Simulation summary

HSEsol+SOC gives niobium digermanide (Fddd, No. 70) a unit cell volume of 378.2 Å³, a number of formula units Z of 8 and a volume per atom of 15.76 Å³. r2SCAN+U predicts that NaFe(CO3)(SeO3) (R3) has a unit cell volume (hexagonal axes, 30 atoms) of 349.8 Å³. PET-MAD-S 1.6 (machine-learned potential) gives Fr4Na3LiTe4 (I-42m, No. 121) a unit cell volume of 966.6 Å³ and a number of formula units Z of 2. PET-OMat-S (machine-learned potential) predicts that FePt2Ni (P4/mmm, No. 123) has a unit cell volume of 54.69 Å³ and a number of formula units Z of 1.